Simulation summary

Ga3As2Sb in Imm2, #44
functional: PET-OMAD-S (machine-learned potential)
cell volume: 294.0 Å³
number of atoms in the cell: 12
volume per atom: 24.50 Å³

Ag6Sr5Ba in Cmmm, #65
functional: r2SCAN
cell volume (24 atoms): 727.9 Å³
volume per atom: 30.33 Å³

tetragonal spinel lithium zinc niobate in P4322, #95
functional: r2SCAN
unit-cell volume: 308.3 Å³
number of formula units Z: 4

Hf2TiSSe5 in Cm
functional: SCAN+rVV10
unit cell volume (18 atoms): 426.2 Å³

TiNbO4 in Pmn21, #31
functional: PBEsol
unit cell volume: 132.2 Å³
number of atoms in the cell: 12
volume per atom: 11.01 Å³

LiO4Cl in Cmcm
functional: PBE
remark: doubtful
conventional cell volume: 308.7 Å³
number of atoms in the cell: 24

Ta8ZrTe in P4/nmm, #129
functional: PBE
volume of the unit cell (Z = 2): 398.6 Å³
volume per atom: 19.93 Å³

Fe5K2O10 in R3, #146
functional: r²SCAN+U
unit-cell volume (hexagonal axes, 51 atoms): 587.5 Å³

MoWS4 in Pm, #6
functional: PBE+D3(BJ)
cell volume: 211.4 Å³
number of atoms in the cell: 12
volume per atom: 17.62 Å³

PbCaPI in Pmm2, #25
functional: vdW-DF-cx
volume of the conventional unit cell (4 atoms): 160.6 Å³

MgZr8Al2Pb4N4 in Pm
functional: PBEsol
volume of the unit cell: 358.3 Å³
number of atoms in the cell: 19

Co2Mn3 in P4132, #213
functional: r2SCAN
cell volume (20 atoms): 258.8 Å³

InTlK2Br4 in P2/m, #10
functional: MACE-MPA-0 (machine-learned potential)
unit-cell volume: 307.2 Å³
number of atoms in the cell: 8

Si4CSn3 in Cm, #8
functional: PBEsol
cell volume V (Z = 2): 322.1 Å³

Au2Th in P6/mmm, #191
functional: PET-OMat-S (machine-learned potential)
cell volume V (Z = 1): 68.45 Å³

C14H24Sn2 in C2/m
functional: rVV10
unit-cell volume (Z = 2): 853.6 Å³
volume per atom: 10.67 Å³

CdSrCs2Cl6 in Fm-3m, #225
functional: MACE-MPA-0 (machine-learned potential)
unit cell volume (40 atoms): 1350 Å³

B2 AgY
functional: PET-OMAD-S (machine-learned potential)
unit-cell volume: 45.92 Å³
number of formula units Z: 1
volume per atom: 22.96 Å³

AlCuCoW in Pmm2, #25
functional: r2SCAN
cell volume V (4 atoms): 50.62 Å³
volume per atom: 12.66 Å³

PtNiCo2 in P4/mmm, #123
functional: r2SCAN
cell volume (4 atoms): 48.16 Å³

wurtzite zinc oxide
functional: PET-OMAD-S (machine-learned potential)
unit cell volume: 47.23 Å³
number of atoms in the cell: 4

Cd2MgSe3 in Cc, #9
functional: r2SCAN
unit cell volume (Z = 4): 670.6 Å³

ErOF in R-3m
functional: PBEsol
conventional cell volume (hexagonal axes, Z = 6): 229.9 Å³

Sr4MnTe5 in R-3m
functional: r2SCAN
unit cell volume (hexagonal axes): 2212 Å³
number of formula units Z: 6

MoWS2Se2 in P-6m2, #187
functional: GFN1-xTB (tight binding)
remark: doubtful: it relaxed to a cell whose proportions differ from the given one's by over 8%
unit cell volume: 109.0 Å³
number of formula units Z: 1
volume per atom: 18.17 Å³

Cd2ZnBeS4 in P-42m, #111
functional: SevenNet-0 (machine-learned potential)
conventional cell volume: 169.9 Å³
number of atoms in the cell: 8

OsNbNa2O6 in R-3, #148
functional: PBEsol
volume of the unit cell (hexagonal axes, Z = 3): 346.8 Å³
volume per atom: 11.56 Å³

ScHBr2 in P63/mmc, #194
functional: vdW-DF-C09
volume of the conventional unit cell (8 atoms): 149.4 Å³

CsCl-type IrY
functional: r2SCAN
unit cell volume (2 atoms): 39.90 Å³

GaK4I5 in I4, #79
functional: PBEsol
volume of the unit cell (20 atoms): 823.8 Å³

LuSeO3F in P21/m, #11
functional: HSE06
cell volume (12 atoms): 193.8 Å³

Co2Ba2O5 in Imma, #74
functional: r²SCAN+U
unit cell volume (36 atoms): 516.2 Å³